Computed values

LaSi2P6 (space group Cmc21), As on P's site, site 8b at 0.21 0.12 0.04, in the growth that favours it most by r2SCAN with HSE06 band edges (remark: further charges may be stable) → formation energy with Fermi level in mid gap -0.04 eV
γ-Ca<sub>3</sub>(PO<sub>4</sub>)<sub>2</sub>, lithium interstitial (Li<sub>i</sub>), in the growth that favours it most by r2SCAN with HSE06 band edges (remark: further charges may be stable) → formation energy with Fermi level in mid gap 2.43 eV
PtS (space group P4<sub>2</sub>/m), interstitial platinum (Pt<sub>i</sub>), in the growth that favours it most by r2SCAN with HSE06 band edges (remark: further charges may be stable) → formation energy with Fermi level in mid gap 2.77 eV
HgBeSe<sub>2</sub> (space group I-42d), lithium-for-beryllium substitution (Li<sub>Be</sub>), in the growth that favours it most by r2SCAN with HSE06 band edges (remark: further charges may be stable) → formation energy with Fermi level in mid gap 0.18 eV
Ge(SO<sub>3</sub>)<sub>2</sub> (space group P2<sub>1</sub>/c), aluminum-for-germanium substitution (Al<sub>Ge</sub>), in the growth that favours it most by r2SCAN with HSE06 band edges (remark: further charges may be stable) → formation energy with Fermi level in mid gap 1.02 eV
monoclinic Ga<sub>2</sub>O<sub>3</sub>, sodium interstitial (Na<sub>i</sub>), in the growth that favours it most by r2SCAN with HSE06 band edges → formation energy with Fermi level in mid gap 1.57 eV
CaZn<sub>2</sub>Sb<sub>2</sub> (space group P-3m1), interstitial zinc (Zn<sub>i</sub>), in the growth that favours it most by r2SCAN+rVV10 with HSE06 band edges (remark: further charges may be stable) → formation energy with Fermi level in mid gap 1.33 eV
AgZn<sub>2</sub>AlSe<sub>4</sub> (space group I-42m), lithium-for-zinc substitution (Li<sub>Zn</sub>), in the growth that favours it most by r2SCAN with HSE06 band edges (remark: further charges may be stable) → formation energy with Fermi level in mid gap 0.03 eV
MgHgZn<sub>2</sub>S<sub>4</sub> (space group I-42m), aluminum-for-zinc substitution (Al<sub>Zn</sub>), in the growth that favours it most by r2SCAN with HSE06 band edges → formation energy with Fermi level in mid gap -0.09 eV
Bi2W2O9 (space group Pbcn), interstitial H, in the growth that favours it most by r2SCAN with HSE06 band edges → formation energy with Fermi level in mid gap -0.12 eV
Rh2O3 (space group Pbcn), S on O's site, site 8d at 0.15 0.11 0.39, in the growth that favours it most by r2SCAN with HSE06 band edges → formation energy with Fermi level in mid gap 1.13 eV
Li<sub>3</sub>Zn<sub>2</sub>SbO<sub>6</sub> (space group C2/m), silicon-for-antimony substitution (Si<sub>Sb</sub>), in the growth that favours it most by r2SCAN with HSE06 band edges (remark: further charges may be stable) → formation energy with Fermi level in mid gap 1.74 eV
α-B<sub>6</sub>O, fluorine-for-oxygen substitution (F<sub>O</sub>), in the growth that favours it most by r2SCAN with HSE06 band edges → formation energy with Fermi level in mid gap 1.92 eV
Sr2VN3 (space group C2/c), interstitial Sr, in the growth that favours it most by r2SCAN with HSE06 band edges (remark: further charges may be stable) → formation energy with Fermi level in mid gap 2.11 eV
chalcopyrite CuInS<sub>2</sub>, antisite indium on the sulfur sublattice (In<sub>S</sub>), in the growth that favours it most by r2SCAN with HSE06 band edges → formation energy with Fermi level in mid gap 1.65 eV
3R-MoTe<sub>2</sub>, tellurium vacancy (V<sub>Te</sub>), site 3a at 0 0 0.25, in the growth that favours it most by r2SCAN+rVV10 with HSE06 band edges (remark: further charges may be stable) → formation energy with Fermi level in mid gap 2.40 eV